Computed values

| compound | theory | minimum interfacial distance [Å] |
|---|---|---|
| Ima2 Sr2In2O5(100) on R3m BaTiO3(11-20) | r2SCAN+rVV10 | 1.91 |